Simulation summary

| formula | space group | method | calculated E_g [eV] |
|---|---|---|---|
| Fr2S2 | Immm | HSE06 | 2.31 |